Within DFT-r2SCAN, hexagonal PdLi2 [P6/mmm] is found to have a λ at the reflectance dip of 650 nm and a R at the reflectance dip of 56 %.
orthorhombic Sb2TeSe2 [Pnma] was studied in r²SCAN+rVV10, where its electron DOS mass m_de equals 0.78 m₀, its conduction-band effective DOS at 300 K equals 1.7e+19 cm^-3, its gap to the next-higher conduction band equals 0.00 eV, its m_h* equals 0.16 m₀, its effective hole mass for density of states calculations equals 0.31 m₀ and its VB effective density of states at 300 K equals 4.4e+18 cm^-3.
monoclinic Sn2S3 [C2/m] was studied in DFT (LDA), where its computed band gap E_g equals 0.00 eV. Experiment gives Sn2S3 (Pnma) a band gap of 1.1 eV.
triclinic C10H4O2S4 [P-1] was studied in r²SCAN+SOC, where its SOC-induced valence-band spin splitting equals 0.00 meV, its linear spin-splitting coefficient for holes equals 0.00 eV Å, its conduction-band spin splitting equals 0.00 meV and its conduction-band spin-splitting coefficient α equals 0.00 eV Å.
trigonal RhC6N6H3 [P-31m] (under biaxial strain of +1.2% in the (0001) plane) was studied in DFT-r2SCAN, where its computed smallest direct gap equals 5.675 eV.
Ir2WTe6 [C2/c] was studied in r²SCAN+rVV10, where its E_f equals -0.22 eV/atom.
orthorhombic CdLuRbSe3 [Cmcm] was studied in r²SCAN+rVV10, where its barycentre of the filled part of the Cd 4d band referenced to the valence band edge E_v equals -8.19 eV, its occupation n_4p per Se atom equals 4.9 and its barycentre of the filled part of the Se 4p band referenced to the valence band edge E_v equals -1.83 eV.
scheelite-type VYO4 (for T = 300 K) was studied in DFT-r2SCAN, where its phonon thermal conductivity in the a direction inside one 100 nm grain equals 5.8 W/(m K), its intragrain lattice thermal conductivity along b for a grain size of 100 nm equals 5.8 W/(m K) and its lattice thermal conductivity along the c axis within a single 100 nm grain equals 4.8 W/(m K).
Within r²SCAN+rVV10 with HSE06 band edges, a PbI2/PtSe2 van der Waals heterostructure (remark: this method failed a lab check: barrier for holes) is found to have a valence band lineup (PtSe2 measured from PbI2) of 0.972 eV.
beta′-MoO3 was studied in r²SCAN+U, where its incompressibility equals 35 GPa.
Mo_V in orthorhombic VBa2N3 [Cmce] (growth conditions giving the lowest defect formation energy) was studied in r²SCAN with HSE06 band edges (remark: further charges may be stable), where its E_f(q = +1, E_F = E_VBM) equals -1.98 eV.
Within r²SCAN+U, monoclinic Sr2NiB2O6 [C2/m] is found to have a Sr-projected ⟨ω_ph⟩ of 143 cm^-1, a Ni-projected ⟨ω_ph⟩ of 209 cm^-1, a B-projected ⟨ω_ph⟩ of 897 cm^-1 and an O-projected ⟨ω_ph⟩ of 471 cm^-1.
Within DFT-r2SCAN, rhombohedral Co2Te3 [R-3c] is found to have a mean Bader charge on cobalt atoms of 0.23 e and a mean Bader charge on tellurium atoms of -0.15 e.
orthorhombic AgPtLa2Mg4 [Amm2] was studied in PET-OMAD-S (machine-learned potential), where its volume equals 23.7 Å3/atom.
the orthorhombic Zn2PdCa2 (114) surface [Immm] was studied in DFT-r2SCAN, where its electron work function equals 2.96 eV.
orthorhombic FeGeOSe [Pca2_1] was studied in DFT-r2SCAN, where its energy above the ground-state hull equals 215 meV/atom, its E_coh equals 4.15 eV/atom and its density equals 4.85 g/cm^3.
Within DFT-r2SCAN, rock-salt YS [Fm-3m] is found to have an E_f of -2.26 eV/atom.
Within DFT (LDA), monoclinic PtTiSe4 [P2/m] (at 1.5 gigapascals) is found to have a mean density of states in a window of roughly ±0.2 eV centred on E_F of 0.359 states/eV per atom.
Within optB88-vdW, orthorhombic Pb2PtCaO6 [Cmmm] (at 7.5 gigapascals) is found to have a min. optical phonon freq. at Γ (imag. as negative) of 65.75 cm^-1.
Au(111) (Fm-3m) deposited on ZrO2(210) (Pca2_1) was studied in r²SCAN+rVV10 (remark: this method failed a lab check: work of separation), where its interfacial work of separation equals 0.89 J m⁻².
monoclinic Pd3NiZr3As4 [Pm] was studied in DFT-r2SCAN, where its ρλ along the worst axis equals 205 ×10⁻¹⁶ Ω m².
hexagonal Rh3BaB2 [P6/mmm] (under biaxial strain of -1% in the (0001) plane) was studied in mBEEF, where its mean density of states in a window of roughly ±0.2 eV centred on E_F equals 0.295 states/eV per atom, its elastic strain energy equals 3.752 meV/atom and its mean in-plane stress σ_∥ (positive = tensile) equals -4.189 GPa.
Within DFT-r2SCAN, hexagonal BiB3F12 [P6_3/m] is found to have a Bi-projected ⟨ω_ph⟩ of 97 cm^-1, a B-projected ⟨ω_ph⟩ of 884 cm^-1 and a F-projected ⟨ω_ph⟩ of 348 cm^-1.
Within r²SCAN+U, cubic PuPtRa2O6 [Fm-3m] is found to have a mean Bader charge on radium atoms of 1.62 e, a mean Bader charge on platinum atoms of 1.60 e, a mean Bader charge on plutonium atoms of 2.38 e and a mean Bader charge on oxygen atoms of -1.20 e.
Within r²SCAN+rVV10, tetragonal InRbCl2F2 [P4/mmm] is found to have an electron DOS mass m_de of 0.43 m₀, a conduction-band effective DOS at 300 K of 7.1e+18 cm^-3, a gap to the next-higher conduction band of 2.94 eV, a m_h* of 1.4 m₀, an effective hole mass for density of states calculations of 1.8 m₀ and a VB effective density of states at 300 K of 6e+19 cm^-3.
Within vdW-DF-cx, rhombohedral Na3Li(SO4)2·6H2O [R3c] is found to have a c33 of 51.8 GPa, a c44 of 14.0 GPa and a c66 of 16.6 GPa.
orthorhombic SnGa2Sr3Ge [Imm2] was studied in r²SCAN+SOC, where its volume equals 29.2 Å3/atom.
Within G0W0 with spin-orbit coupling, triclinic Ga2Mg3Se6 [P1] is found to have a computed band gap E_g of 3.25 eV.
monoclinic AgMgF4 [P2_1/c] was studied in DFT-PBEsol, where its min. optical phonon freq. at Γ (imag. as negative) equals 36.98 cm^-1.
Within DFT-r2SCAN, a neutral Bi vacancy in Pd3Bi2S2 [C2/m] (site 4i at 0.28 0 0.78, Bi-rich) is found to have a formation enthalpy of 0.41 eV.
Hf2TiNb4C5 [P-1] was studied in DFT-r2SCAN, where its E_f equals -0.77 eV/atom.
Within r²SCAN+U+rVV10, orthorhombic CrOCl [Pmmn] is found to have a r.m.s. amplitude of vibration of chromium parallel to the a axis at 298 K of 0.062 Å, a u_rms(Cr) along b at 298 K of 0.059 Å, an rms vibrational amplitude of chromium in the c direction at 298 K of 0.088 Å, a r.m.s. amplitude of vibration of oxygen parallel to the a axis at 298 K of 0.072 Å, a u_rms(O) along b at 298 K of 0.060 Å and an rms vibrational amplitude of oxygen in the c direction at 298 K of 0.095 Å.